## hexagonal Sc3CoAl3Si2 [P-62m]
GGA-PBEsol results
bulk modulus: 115 GPa

## beta-mercuric chromate, at 300 K
r²SCAN results
frequency below which heat is carried (50%): 44 cm-1
frequency below which heat is carried (90%): 331 cm-1

## cubic BaNbO3, neutral vacant barium site (Va_Ba), Ba-rich
r²SCAN results
unrelaxed formation energy: 3.43 eV
change of net moment: 0.0 μB

## monoclinic Zn2Sn2SbP3 [C2]
r2SCAN+rVV10 results
highest phonon frequency: 347 cm-1
highest longitudinal phonon frequency at gamma: 347 cm-1
mean phonon frequency: 195 cm-1
Debye temperature of the mean phonon frequency: 374 K
widest phonon gap: 81 cm-1
zero point energy: 36.3 meV/atom

## cubic Fr2NaInCl6 [Fm-3m]
HSEsol results
energy of formation: -1.80 eV per atom

## trigonal Ba2SrS3 [P-3m1]
r2SCAN50 results
calculated smallest direct gap: 5.896 eV

## In3Ga3As2Bi4 [Pmm2]
GGA-PBEsol results
remark: metallic, and in good metals electrons carry most of the heat; the lattice part leaves out scattering by electrons, so may be too high
lowest optical phonon at the zone centre (negative if imaginary): 15.75 cm⁻¹
mean lattice thermal conductivity at 300 K: 1.584 W/(m K)
mean lattice thermal conductivity at 300 K with a single isotope of each element: 1.587 W/(m K)

## monoclinic Ca4S3Cl2 [C2/m]
r2SCAN+rVV10 results
energy of formation: -2.54 eV per atom

## monoclinic Cu2CdSiSSe3 [Cm]
LDA results
remark: doubtful: it includes the strain energy of another functional's geometry
energy of formation: -0.41 eV per atom

## AcHg2F8 [I422]
r²SCAN results
nearest neighbours (Hg–F): 2.14 Å
nearest neighbours (Ac–F): 2.51 Å

## ZrSnSe2S2 [P-4]
GGA-PBEsol results
hole mass (harmonic mean over directions): 1.027 m_e

## orthorhombic IrAl3 [Cmcm]
HSE12s results
density of states within about 0.2 eV of the Fermi level: 0.172 states/eV per atom

## monoclinic Ca2Pd6As [C2/m]
r²SCAN results
elastic constant (C46): -5.0 GPa

## Li2HgSnSe4 [Pmn21]
HSE06 results
calculated band gap: 1.90 eV
observed: band gap 1.93 eV (single crystal)

## Mg2Si (111) [Fm-3m]/La2O3 (0001) [P-3m1] heterointerface
r2SCAN+rVV10 with HSE06 band edges results
valence offset (film less substrate): 3.37 eV
conduction offset (film less substrate): -1.36 eV

## tetragonal Y8SnGe5 [I-4]
r²SCAN results
electrons per atom (filled shells, Ge 4s): 1.4
band centre from the Fermi level (filled shells, Ge 4s): -8.42 eV
electrons per atom (filled shells, Ge 4p): 3.3
band centre from the Fermi level (filled shells, Ge 4p): -2.16 eV

## tetragonal K2BaIrO4 [I-4m2]
AK13 results
largest spin moment on one atom: 1.746 μB

## C2H6N4S [P-1]
r2SCAN+rVV10 results
shear modulus: 4.1 GPa
Young's modulus: 11.1 GPa
Poisson ratio: 0.37
density: 1.46 g/cm³
hydrostatic bulk modulus: 11.9 GPa
universal anisotropy index: 3.0

## La3ZnO [Imma], neutral C interstitial, 30-atom cell
r²SCAN results
remark: doubtful: the cell, or its vacuum, may be too small for this result
largest shift of a host atom: 0.741 Å

## MgZn2-type DyRe2
r²SCAN results
resistivity times mean free path along worst axis: 15.0 ×10⁻¹⁶ Ω m²

## orthorhombic Ga2TaSbO8 [Cmmm], at 300 K
r²SCAN results
median free path (heat carriers): 31 nm
median speed (heat carriers): 3.4 km/s
median lifetime (heat carriers): 8.1 ps

## NaNdS2 [R-3m]
r²SCAN results
mean Bader charge (Na): 0.87 e
mean Bader charge (Nd): 1.96 e
mean Bader charge (S): -1.41 e

## orthorhombic LiH2PO4 (lithium phosphate monobasic) [Pna21]
HSE06 results
calculated band gap: 7.55 eV

## Sc6GaN7 [I4/mmm]
r²SCAN results
lattice constant a: 3.165 Å
lattice constant c: 31.14 Å